MACE-MPA-0 (machine-learned potential) gives ZnCd₃Se₄ (space group I-42m) (remark: without LO-TO splitting) a highest phonon wavenumber at q = 0 (without LO–TO splitting) of 185 cm-1.
r2SCAN+U gives VMnRb₂F₆ (space group Fm-3m) an electron effective mass of 0.50 m₀.